First-principles data

crystal; space group; case; method; remark; result
monoclinic Cs3Rb2InBr6; C2/m; -; r2SCAN+rVV10; -; formation energy -1.8 eV per atom
tetragonal FeCo2Ga3; P4/mmm; ε_biax = +2% in the (001) plane; DFT (PBEsol); -; net magnetic moment 0.0 μB per atom
Li2IrAgH6; P-3m1; -; DFT (r2SCAN); -; volume 11 Å³ per atom
monoclinic B2As; C2/m; -; hybrid DFT (HSE06); -; computed band gap 2.2 eV
triclinic Rb2CuTaSe4; P-1; cadmium atom occupying a copper lattice site (Cd_Cu), 1-in-4 replacement; hybrid DFT (HSE06); doubtful: the cell isn't fully relaxed; substitution energy 1.4 eV
tetragonal W5Si3(100) on an orthorhombic AlGaN2(010) [wurtzite (10-10)] substrate; -; -; r2SCAN+rVV10 with HSE06 band edges; this method failed a lab check: a barrier's change between two metals on one substrate; "electron barrier 1.69 eV; hole barrier 2.70 eV"
α-ZrI2; -; positive charge carriers (holes); r2SCAN+SOC; The undoped crystal's own electrons and holes change the coefficient by 10 μV/K or more up to 10¹⁸ per cm³ at 300 K, up to 10²⁰ at 600 K and up to 10²⁰ at 900 K, and the second set's often at heavier doping and lower temperature too. Those values, of which some even have their sign reversed, hang on the gap, and on giving electrons and holes the same relaxation time. r2SCAN usually makes a gap too narrow; "Seebeck coefficient at 900 K (doping 1e+18 per cm³) -46 μV/K; Seebeck coefficient at 900 K (doping 1e+19 per cm³) -30 μV/K; Seebeck coefficient at 900 K (doping 1e+20 per cm³) 103 μV/K; Seebeck coefficient at 900 K (doping 1e+21 per cm³) 131 μV/K"
rhombohedral Li2Mg3Si2; R3m; -; DFT (r2SCAN); -; bulk modulus 52 GPa
junction between AlAs0.375P0.125Sb0.5 and GaAs0.4375Sb0.5625 on InP(110); -; -; HSE06+SOC; -; "electron barrier from the first layer into the second -0.251 eV; hole barrier from the first layer into the second -0.587 eV; computed first layer's gap 1.533 eV; computed second layer's gap 0.695 eV"
orthorhombic Ba2RhAu; Amm2; -; DFT (r2SCAN); -; "nearest neighbours (Rh–Au) 2.77 Å; nearest neighbours (Ba–Au) 3.29 Å; nearest neighbours (Ba–Rh) 3.30 Å"
monoclinic Mg7In2Al2; C2/m; -; DFT (r2SCAN); -; resistivity times mean free path along worst axis 14.9 ×10⁻¹⁶ Ω m²
orthorhombic PdInGa; Pnma; -; DFT (r2SCAN); -; bulk modulus 104 GPa